First-principles data

formula & symmetry & case & functional & remark & result \\
\hline
trigonal WRe$_3$ON$_7$H$_4$ & P3m1 & - & DFT-HSE06 & - & calculated E$_g$ 0.3 eV \\
cubic Li$_2$YIn & Fm$\bar{3}$m & - & DFT-r2SCAN & - & N_4d(E$_F$) of Y in states/(eV·Y atom) 0.70; N_5s(E$_F$) of In in states/(eV·In atom) 0.001; N_5p(E$_F$) of In in states/(eV·In atom) 0.079 \\
Fm-3m NaCl(110) on C2/c Bi2Se3O10(110) & - & - & r2SCAN+rVV10 with HSE06 band edges & - & valence band step from Bi$_2$Se$_3$O$_{10}$ to NaCl 0.0303 eV; conduction band step from Bi$_2$Se$_3$O$_{10}$ to NaCl 2.02 eV \\
orthorhombic Ni4NdSi & #65 & - & DFT-r2SCAN & - & N_5d(E$_F$) of Nd in states/(eV·Nd atom) 0.52; N_3d(E$_F$) of Ni in states/(eV·Ni atom) 0.57; N_3p(E$_F$) of Si in states/(eV·Si atom) 0.38 \\
Si & - & (Au$_{\mathrm{Si}}$ + Mn$_{\mathrm{i}}$) complex & DFT-HSE06 & shallow levels aren't counted & highest stable charge state 1 e; lower limit of the stable charge-state range -1 e \\
triclinic Cu$_3$RuO$_4$ & P$\bar{1}$ & - & DFT-r2SCAN & - & calculated E$_g$ 0.0 eV \\
triclinic C$_{28}$H$_{20}$N$_2$ & P$\bar{1}$ & - & r2SCAN+rVV10 shifted to the HSE06 gap & - & RI at 589 nm (vibration direction 51° from a) 1.73; refractive index n at 47° from [010] (λ = 589 nm) 2.21; refractive index (589 nm, 35° from c) 3.22 \\
hexagonal Sr$_2$CaZn$_6$ & P6/mmm & - & DFT-r2SCAN & - & optical reflectivity R at 450 nm 66 %; optical reflectivity R at 550 nm 66 %; optical reflectivity R at 633 nm 74 %; optical reflectivity R at 650 nm 78 % \\
rhombohedral YRhH$_6$ & R$\bar{3}$m & Er$_{\mathrm{Y}}$, 1 of 4 replaced & DFT-PBEsol & - & cell length a 4.381 Å; c lattice constant 11.37 Å; doped-site bond distance d$_{avg}$, averaged over the 12 nearest neighbours 2.397 Å; relative change in volume per atom -0.143 % \\
CaTi2Rh2 & I4/mmm & - & DFT-r2SCAN & - & EFG tensor eigenvalue V$_{zz}$ for Ca 0.81 ×10²¹ V/m²; Ca-site field-gradient asymmetry parameter 0.00; magnitude of the Ca quadrupole coupling constant 0.802 MHz; frequency of the uppermost Ca NQR line 0.172 MHz; EFG tensor eigenvalue V$_{zz}$ for Ti 3.41 ×10²¹ V/m²; Ti-site field-gradient asymmetry parameter 0.00 \\
Ca2P2O7 & C2/m & - & DFT-r2SCAN & - & elastic constant C$_{11}$ 210 GPa; elastic constant C$_{12}$ 47.4 GPa; elastic constant C$_{13}$ 67.2 GPa; elastic constant C$_{22}$ 150 GPa; elastic constant C$_{23}$ 87.0 GPa; elastic constant C$_{33}$ 138 GPa \\
monoclinic KMg$_3$Pd(AsO$_4$)$_3$ & C2/c & N$_{\mathrm{O}}$ & the study of a defect (r2SCAN, against HSE06's band edges, with one trapped carrier's self-interaction removed) & - & photon energy at the acceptor emission maximum 1.24 eV; defect formation enthalpy at mid-gap E$_F$ under the growth conditions most favourable to the defect 3.64 eV \\